1. Er5Pt2Tl4 (Pbam, orthorhombic), (110) slab: r²SCAN surface energy 1.1 J m⁻²
2. Sr2CeInS5 (Cmc21): r²SCAN+rVV10 hole effective mass along [100] 19 m₀